First-principles data

Nb2B3 (space group Cmcm, No. 63) by r2SCAN (remark: metallic, and in good metals electrons carry most of the heat) → electronic contribution to the thermal conductivity at 300 K (Wiedemann–Franz law) 62 W/(m·K), bulk/shear modulus ratio 1.31, speed of longitudinal sound waves 8.99 km/s, sound velocity vT (shear mode) 5.54 km/s, mean sound velocity vm 6.11 km/s, ΘD 842 K, amorphous limit of the lattice thermal conductivity 2.4 W/(m·K)
Ba2PdGa2 (space group C2/m, No. 12) by r2SCAN → cell volume per atom 29 Å³ per atom